Computed values

compound, symmetry, functional, remark, result
orthorhombic Sc₃O₄F, #62, r²SCAN, -, net magnetic moment 0.00 μB/formula unit
rhombohedral Sc₃PbB₅, #166, r²SCAN, -, total spin moment per formula unit 0.00 μB
hexagonal Co₄AlSi, #187, DFT-LDA, another spin order may be lower, net magnetic moment 1.38 μB per formula unit
cubic FeRu, #221, GGA-PBEsol, other calculations of this phase find no net moment, total magnetic moment per formula unit 2.85 μ_B
orthorhombic SrTaCu₂As₃, #62, r²SCAN, -, magnetic moment 0.00 μB per formula unit
hexagonal CaMg₂Al₆O₁₂, #174, HSE, -, magnetic moment 0.00 μB per formula unit
rhombohedral LuCoMnO₄, #160, GGA-PBE, another spin order may be lower, magnetic moment per formula unit 6.89 μB
orthorhombic BaCrF₅, #19, r²SCAN+U, -, magnetic moment 0.00 μB per formula unit
A-site-ordered perovskite SrCu₃Sn₄O₁₂, -, vdW-DF2, -, total magnetic moment 3.0 μB per formula unit
tetragonal CeCo₂Si₂, #139, r²SCAN, -, total magnetic moment per formula unit 0.4 μB
CsCl-type YAl, -, GGA-PBEsol, -, total spin moment 0.00 μB/formula unit
orthorhombic Cr₂TaNbC₄, #65, r²SCAN, another spin order may be lower, total magnetic moment 4.98 μB per formula unit
TiV2MoO6, R3, GGA-PBEsol, other calculations of this phase find no net moment, net moment 2.05 μB/formula unit
cubic Co₇Al, #225, DFT-LDA, -, total magnetic moment 9.27 μB per formula unit
MnFePd6, Fm-3m, GGA-PBEsol, another spin order may be lower, magnetic moment per formula unit 8.62 μB
tetragonal Sc₂ZrTiAg₈, #139, HSE, another spin order may be lower, net magnetic moment 1.18 μB per formula unit